Simulation summary

With rigid-ion Morse (force field), we obtain for BaAl2ZrO6 [P21/c] (at 2.5 GPa) a volume per atom of 13.1 Å³ per atom.
Calculations on MgBiIO6 [P312, #149] with r2SCAN yield a mh* (ab plane) of 0.83 m_0 and a hole effective mass along [001] of 0.56 m_0.
Calculations on Li8Sr3Ca3CuP3N12 [P21] with an estimate of Ce³⁺'s light (r2SCAN+U ΔSCF and a learned potential's force constants) yield an estimated Ce³⁺ Stokes shift of 0.42 eV and a predicted full width at half maximum of each of the two Ce³⁺ emission sub-bands at 300 K of 277 meV.
With HSE06, we obtain for a (112)-oriented Cr2BiAgO8 surface [I-4, #82] (outermost layer O, subsurface O, O and O, from the bulk band edges) a surface electron affinity (EA) of 5.46 eV.
Calculations on Pb4SSe2Te [Cmmm, #65] with LDA (remark: without LO-TO splitting) yield an ω_max(Γ) of 172 cm⁻¹.
With r2SCAN, we obtain for a (010)-oriented Ga2NiLu surface [Cmcm, #63] (without spin polarization) a specific surface energy of 1.44 J m-2.
With r2SCAN, we obtain for LuNi3Si2 [P6/mmm] (+1% biaxial strain in the (0001) plane) a volume per atom of 13.5 Å³ per atom.
Calculations on KH3F4 [R-3c, #167] with r2SCAN yield an energy above the convex hull of 0.0 meV atom⁻¹, an E_coh of 3.50 eV per atom and a density of 2.13 g/cm3.
Calculations on Ni4CoMn [Pmm2, #25] with PBEsol yield a heat of formation of 0.01 eV per atom.
With HSE06, we obtain for C on O's site in Ag2CdO4 [I41/a] a (+/0) donor level above the valence band of 1.51 eV, a (+/0) donor level below the conduction band of 0.64 eV, a (0/-) acceptor level above the valence band of 1.85 eV and a (0/-) acceptor level below the conduction band of 0.30 eV.
With PET-OMAD-S (machine-learned potential), we obtain for VTaC2 [Pmmn, #59] a volume per atom of 9.9 Å³ per atom.
Calculations on CoBa2N2 [I4/mmm, #139] with r2SCAN yield an average partial charge on barium by Bader partitioning of 1.38 e, an average partial charge on cobalt by Bader partitioning of 0.43 e and an average partial charge on nitrogen by Bader partitioning of -1.59 e.